Simulation summary

1. Ba1 Hf1 O9 Si3 (P-6c2, #188): r²SCAN shear modulus μ 53.9 GPa, modulus of elasticity 139 GPa, Poisson coefficient 0.29, calculated density 4.54 g cm⁻³, bulk modulus (K) 112 GPa, universal anisotropy index A^U 0.01
2. As1 Bi1 S3 (P2₁/c, #14): r²SCAN+rVV10 average volume per atom 24.2 A^3/atom
3. Se1 Te2 Zn3 (Immm, #71): LDA average volume per atom 20.4 A^3/atom
4. AuAsO4 (Cc): HSE theoretical smallest valence-to-conduction band separation at the same k-point 3.56 eV, theoretical Eg^SOC 3.48 eV, theoretical smallest direct gap including spin–orbit coupling (SOC) 3.54 eV